[SevenNet-l3i5 (machine-learned potential)] MgPtPdAl [F-43m]: conventional cell volume (Z = 4) = 243.0 Å³, volume per atom = 15.19 Å³
[SOGGA] BLi [P6_3/mmc]: conventional cell volume = 42.21 Å³, number of formula units Z = 2, volume per atom = 10.55 Å³